Simulation summary

rhombohedral CaPbS2 in R-3m | PBEsol | cell volume (hexagonal axes, Z = 3) 290.5 Å³
TaSi in Cmmm | PBEsol | unit cell volume 61.57 Å³ | number of atoms in the cell 4
D023 ZrAl3 in I4/mmm | rSCAN | conventional cell volume 275.6 Å³ | number of atoms in the cell 16 | volume per atom 17.22 Å³
tetragonal BaAuIn2Si in I4mm | r2SCAN | conventional cell volume 252.4 Å³ | number of atoms in the cell 10
TaBS in R3m | r2SCAN+D4 | unit cell volume (hexagonal axes) 129.8 Å³ | number of atoms in the cell 9
tetragonal SrZnO in P4/nmm | r2SCAN | volume of the unit cell (Z = 4) 204.0 Å³ | volume per atom 17.00 Å³
tetragonal Sr2TiNbO6 in P4/mmm | PET-MAD-S 1.6 (machine-learned potential) | unit cell volume (10 atoms) 125.9 Å³
rhombohedral Zr2InN in R-3m | r2SCAN | unit cell volume (hexagonal axes) 209.7 Å³ | number of formula units Z 3